Computed values

Calculations on the (0001) surface of Ti2CS (space group P63/mmc) (slab: large) with BEEF-vdW, on RPBE's structures yield a H adsorption energy (BEEF-vdW) of -0.80 eV.